First-principles data

formula  symmetry  theory  result
Rh-Ga-Al compound Rh₂GaAl₈  C2/m, No. 12  DFT-r2SCAN  per-atom electron population of the occupied Rh(4d) states 8.5; centroid of the occupied Rh 4d PDOS (EF = 0) -3.42 eV; per-atom electron population of the occupied Ga(4s) states 1.0; centroid of the occupied Ga 4s PDOS (EF = 0) -6.55 eV; per-atom electron population of the occupied Ga(4p) states 2.3; centroid of the occupied Ga 4p PDOS (EF = 0) -4.29 eV
Ca-La-Cu compound CaLaCu₄  Immm, No. 71  DFT-r2SCAN  ⟨q_Bader⟩(Ca) 1.39 e; ⟨q_Bader⟩(La) 1.42 e; ⟨q_Bader⟩(Cu) -0.70 e